First-principles data

MS0 gives AgBGeS4 [I-4] a unit cell volume (14 atoms) of 280.0 Å³ and a volume per atom of 20.00 Å³.

LAK gives cubic perovskite KNiF₃ a unit cell volume (Z = 1) of 64.95 Å³.